DFT results

r2SCAN+rVV10 gives Ba2MnP2 in No. 72 an average Ba Bader charge of 1.30 e, an average Mn Bader charge of 0.81 e and an average P Bader charge of -1.70 e.

r2SCAN meta-GGA predicts that Cu3MnPd6 in No. 11 has a volume of 13.9 Å3/atom.

r2SCAN with HSE06 band edges gives a Cu-on-Zr antisite in CuInSe3Zr in No. 63 (at the chemical potential limit most favorable to the defect) (remark: further charges may be stable) an E_f(q = 0, EF = E_VBM) of 2.22 eV, an E_f(q = -1, EF = E_VBM) of 2.22 eV, an E_f(q = -2, EF = E_VBM) of 2.23 eV and an E_f(q = -3, EF = E_VBM) of 2.23 eV.

HSE06+SOC gives conduction electrons in Ag5Ba2LaS6 in No. 12 a Seebeck coefficient at 600 K and a carrier concentration of 1e+18 cm⁻³ of -552 μV/K, a Seebeck coefficient at 600 K and a carrier concentration of 1e+19 cm⁻³ of -355 μV/K, a Seebeck coefficient at 600 K and a carrier concentration of 1e+20 cm⁻³ of -165 μV/K and a Seebeck coefficient at 600 K and a carrier concentration of 1e+21 cm⁻³ of -35 μV/K.

r2SCAN+rVV10 gives La4PSe2Te in No. 10 a ΔEf of -2.08 eV/atom.

r2SCAN+rVV10 predicts that Ga2MnSTe3 in No. 1 has a DOS effective mass md* of the conduction band of 0.60 mₑ, an effective density of states in the conduction band at 300 K of 1.2e+19 cm⁻³, an energy distance to the next-lowest conduction band with the same spin orientation of 0.07 eV, an effective mass of holes of 1.3 mₑ, a hole DOS mass mdh of 3.3 mₑ and a NV (300 K) of 1.5e+20 cm⁻³.

HSE06 hybrid DFT predicts that orthorhombic tridymite (O2Si) in No. 20 ((100) biaxial strain, ε = +2%) has a distance from silicon to the furthest atom in its first coordination sphere of 1.613 angstrom and a lattice strain perpendicular to the (100) planes of 1.242 %.

r2SCAN+rVV10 with HSE06 band edges predicts that a TaP(001) contact on BaSnO3(100) (remark: this method failed a lab check: a barrier's change between two metals on one substrate) has a Schottky barrier height for electrons of -0.822 eV and a Schottky barrier height for holes of 3.41 eV.

r2SCAN meta-GGA predicts that Ni3Se3Tl in No. 148 has a volume of 21.0 Å3/atom.

r2SCAN+rVV10 gives Pu3Rb3Se8Sn in No. 166 a spin polarisation of the current of -53 %.

r2SCAN meta-GGA gives AlCu2Pt in No. 216 a Bader volume averaged over Cu sites of 11.8 Å3, a Bader volume averaged over Pt sites of 22.9 Å3 and a Bader volume averaged over Al sites of 5.7 Å3.

r2SCAN meta-GGA predicts that CuGaLa in No. 12 has a lanthanum 5d density of states at the Fermi energy per eV per lanthanum atom of 0.84, a lanthanum 4f density of states at the Fermi energy per eV per lanthanum atom of 0.10, a copper 3d density of states at the Fermi energy per eV per copper atom of 0.11, a gallium 4s density of states at the Fermi energy per eV per gallium atom of 0.027 and a gallium 4p density of states at the Fermi energy per eV per gallium atom of 0.61.

r2SCAN meta-GGA gives GaGe4Sr2Zn3 in No. 115 a n(Zn 3d) per atom summed over filled states of 10, a centroid of the occupied Zn 3d PDOS (EF = 0) of -7.83 eV, a n(Ga 4s) per atom summed over filled states of 1.2, a centroid of the occupied Ga 4s PDOS (EF = 0) of -6.89 eV, a n(Ga 4p) per atom summed over filled states of 2.2 and a centroid of the occupied Ga 4p PDOS (EF = 0) of -4.66 eV.

r2SCAN+SOC predicts that holes in ZnZrO3 in R-3c has a Seebeck coefficient at 900 K and a carrier concentration of 1e+18 cm⁻³ of 861 μV/K, a Seebeck coefficient at 900 K and a carrier concentration of 1e+19 cm⁻³ of 663 μV/K, a Seebeck coefficient at 900 K and a carrier concentration of 1e+20 cm⁻³ of 465 μV/K and a Seebeck coefficient at 900 K and a carrier concentration of 1e+21 cm⁻³ of 272 μV/K.

PET-MAD-S 1.6 (machine-learned potential) gives LaNi2Si2 in P4/nmm a volume of 16.0 Å3/atom.

r2SCAN+U+rVV10 predicts that a (20-1) slab of Br6Rb2W in No. 12 (top layer RbBr3, then W) has a half the trace of the surface stress tensor (tensile positive) of 0.1 N/m.